With r²SCAN, we obtain for Zn2InRuO6 in C2/c a field gradient Vzz (Zn) of -2.67 ×10²¹ V/m², a field gradient's asymmetry (Zn) of 0.73, a quadrupole coupling size (Zn) of 7.88 MHz, a highest NQR line (Zn) of 2.18 MHz, a field gradient Vzz (In) of 8.59 ×10²¹ V/m² and a field gradient's asymmetry (In) of 0.28.
Calculations on C30H24Cl6N4O8Zn2 in P-1 with r2SCAN+rVV10 yield a field gradient Vzz (Zn) of 7.49 ×10²¹ V/m², a field gradient's asymmetry (Zn) of 0.35, a quadrupole coupling size (Zn) of 22.1 MHz and a highest NQR line (Zn) of 6.47 MHz.
Calculations on monoclinic Sc6GeP2Se3 in C2/m with r²SCAN yield a field gradient Vzz (Ge) of 0.32 ×10²¹ V/m², a field gradient's asymmetry (Ge) of 0.96, a quadrupole coupling size (Ge) of 1.51 MHz, a highest NQR line (Ge) of 0.232 MHz, a field gradient Vzz (P) of -0.16 ×10²¹ V/m² and a field gradient's asymmetry (P) of 0.83.
With r²SCAN, we obtain for tetragonal ZrNbGe in I4/mmm a field gradient Vzz (Zr) of -5.46 ×10²¹ V/m², a field gradient's asymmetry (Zr) of 0.00, a quadrupole coupling size (Zr) of 23.2 MHz, a highest NQR line (Zr) of 6.97 MHz, a field gradient Vzz (Nb) of -1.67 ×10²¹ V/m² and a field gradient's asymmetry (Nb) of 0.93.